First-principles data

Within r2SCAN, from the Fermi surface, CaRh2B2 (Fddd) is found to have a ⟨ħω_p⟩ of 2.36 eV.
LaMn2TaO6 (P2_1, No. 4) was studied in r2SCAN+U, where its mean atomic volume equals 12 Å^3/atom.
Within LDA, HfAg2In (Fm-3m, No. 225) is found to have a density of electronic states g(E) within roughly 0.2 eV on either side of the Fermi level of 0.341 states/eV per atom, a mean carrier speed at the Fermi energy of 7.167 10⁵ m/s, a shear modulus (VRH average) of 30.63 GPa, an isotropic Young's modulus in the Voigt–Reuss–Hill (VRH) scheme of 85.56 GPa, an elastic stiffness c11 of 146.8 GPa and an elastic stiffness c12 of 133.5 GPa.
NbSiC2 (P6_3mc, No. 186) was studied in PBEsol, where its elastic stiffness c33 equals 394.4 GPa, its elastic stiffness c44 equals 42.23 GPa, its Poisson's ratio (Voigt–Reuss–Hill average) equals 0.321, its polycrystalline P-wave velocity equals 7.895 km s⁻¹, its polycrystalline transverse sound velocity equals 4.053 km s⁻¹ and its Debye temperature from elastic wave velocities equals 587.9 K.
A 2D sheet of Si2CO2 (I-4m2, No. 119) (2-layer-thick film) was studied in PBE+D3(BJ), where its cleavage energy equals 0.4 J/m2.
InScGaAlS6 (R3, No. 146) was studied in SevenNet-0 (machine-learned potential), where its softest optical mode frequency at q = 0 (negative if unstable) equals 64.46 cm^-1.
TiMnP (Pnma, No. 62) was studied in r2SCAN, where its largest atomic magnetic moment equals 2.33 μ_B, its μ_0M_s equals 0.61 T, its Fermi-level spin polarization magnitude equals 54 % and its FM stabilisation energy against the most favourable competing order equals 38 meV per magnetic atom.
MgCuAs (P4mm, No. 99) was studied in r2SCAN, where its mass per unit volume equals 5.22 g/cm^3, its energy relative to competing phases equals 107 meV per atom, its cohesive energy equals 3.17 eV per atom and its D(EF) equals 0.38 per eV per atom.
Within MACE-MPA-0 (machine-learned potential), CaSTe4 (Cmcm) is found to have an E_f of -0.4 eV per atom.
RbCO2N6 (P-1, No. 2) was studied in the Bethe-Salpeter equation (on r2SCAN's bands), where its total oscillator strength of the lowest bright exciton equals 0.43 per nm³, its exciton singlet–triplet splitting equals 654.7 meV, its lowest bright exciton oscillator strength for optimally polarised light equals 1.3 per nm³, its BSE binding energy of the lowest singlet exciton equals 2.278 eV and its energy of the first bright exciton relative to the lowest singlet equals 371 meV.
CsCrF3 (I4/mcm, No. 140) was studied in r2SCAN+U, where its mass per unit volume equals 4.76 g/cm^3 and its energy relative to competing phases equals 41 meV per atom.
KMgSb (P4/nmm, No. 129) was studied in PBEsol, where its shear modulus (VRH average) equals 15.28 GPa, its isotropic Young's modulus in the Voigt–Reuss–Hill (VRH) scheme equals 37.91 GPa, its elastic stiffness c11 equals 56.13 GPa, its elastic stiffness c12 equals 7.71 GPa, its elastic stiffness c13 equals 14.14 GPa and its elastic stiffness c33 equals 37.00 GPa.
Within r2SCAN, Sr3Cd2Zn4Ga4Ge2 (I4/mmm, No. 139) is found to have a mass per unit volume of 6.14 g/cm^3, an energy relative to competing phases of 12 meV per atom, a cohesive energy of 2.59 eV per atom and a D(EF) of 0.27 per eV per atom.
Within r2SCAN, Pb(BH4)2 (Pa-3, No. 205) is found to have a net magnetization of 0.0 μ_B/atom.
Mo7P (Pm-3, No. 200) was studied in PBE, where its E_f equals 0.0 eV per atom.
Within r2SCAN+rVV10, Sr2H2IBr (P2_1/m, No. 11) is found to have a mean atomic volume of 24 Å^3/atom.